We ran r2SCAN meta-GGA on GaN (Pbam) and found that its cell volume V is 185.6 Å³ and its number of formula units Z is 8.

When Zn3MoO6 (R3) is calculated with r2SCAN meta-GGA, the cell volume (hexagonal axes, Z = 3) is 387.3 Å³.

We ran MACE-MPA-0 (machine-learned potential) on tetragonal BiSO (I4/mmm, #139) and found that its cell volume V is 227.9 Å³, its number of atoms in the cell is 12 and its volume per atom is 18.99 Å³.

We ran GGA-PBEsol on tetragonal BeAg₂SnS₄ (I-42m, #121) and found that its unit cell volume is 328.1 Å³ and its number of formula units Z is 2.

When tetragonal Hf₂FeIr₂CoGa₂ (P-4m2, #115) is calculated with GGA-PBEsol, the unit cell volume is 115.4 Å³ and the number of atoms in the cell is 8.

We ran r2SCAN meta-GGA on rhombohedral BN (R3m, #160) and found that its unit cell volume (hexagonal axes) is 176.4 Å³ and its number of atoms in the cell is 30.

When Co2CuAl (P4/mmm) is calculated with GGA-PBE, the unit cell volume is 46.06 Å³ and the number of formula units Z is 1.

When La2Pd2Cd (P4/mbm) is calculated with r2SCAN+rVV10, the conventional cell volume is 243.0 Å³ and the number of formula units Z is 2.